{"formula": "VMo3", "sg": "No. 225", "xc": "r²SCAN", "electrons' mean free path at 300 K [nm]": 16.03}